We ran r2SCAN+rVV10 on LaNb<sub>2</sub>Os<sub>2</sub> [I4/mmm] and found that its modulus of elasticity in shear is 37.5 GPa and its Young's modulus is 105 GPa.
We ran r2SCAN meta-GGA on Fe<sub>3</sub>Ni<sub>4</sub>V [I4/mmm] and found that its size of the Ni NMR quadrupolar coupling C<sub>Q</sub> is 4.87 MHz and its highest NQR transition frequency for Ni is 2.44 MHz.
We ran HSE06 hybrid DFT on Te on Sb's site next to a vacancy of Sb in zinc-blende GaSb [F-43m] (remark: Te_Sb–v_Sb can rearrange into a lower defect) and found that its total magnetic moment in charge state -2 is 0 Bohr magnetons.
When GdLa<sub>7</sub>O<sub>12</sub> [I2<sub>1</sub>2<sub>1</sub>2<sub>1</sub>] is calculated with r2SCAN meta-GGA, the La-projected mean phonon frequency is 141 cm-1, the Gd-projected mean phonon frequency is 135 cm-1 and the O-projected mean phonon frequency is 335 cm-1.
We ran r2SCAN meta-GGA on CuMg<sub>3</sub>Rh [Cmcm] and found that its Im ε<sub>inter</sub> at ħω = 0.5 eV is 100, its Im ε<sub>inter</sub> at ħω = 0.75 eV is 46, its Im ε<sub>inter</sub> at ħω = 1 eV is 22, its Im ε<sub>inter</sub> at ħω = 1.25 eV is 13, its Im ε<sub>inter</sub> at ħω = 1.5 eV is 11 and its Im ε<sub>inter</sub> at ħω = 2 eV is 11.
We ran HSE06+SOC on the Al<sub>0.375</sub>Ga<sub>0.625</sub>P<sub>0.6875</sub>Sb<sub>0.3125</sub>/Ge interface, (110) orientation, at the in-plane lattice constant of Ge and found that its valence-band offset (Al<sub>0.375</sub>Ga<sub>0.625</sub>P<sub>0.6875</sub>Sb<sub>0.3125</sub> minus Ge) is -0.600 eV, its theoretical energy gap of Al<sub>0.375</sub>Ga<sub>0.625</sub>P<sub>0.6875</sub>Sb<sub>0.3125</sub> is 1.518 eV and its theoretical energy gap of Ge is 0.716 eV.
We ran HSE06 hybrid DFT on AlCOSc [R-3m] and found that its theoretical electronic band gap is 1.18 eV.
We ran r2SCAN meta-GGA on BiSbTi [Fmmm] and found that its ρλ along the worst axis is 56.8 ×10⁻¹⁶ Ω m².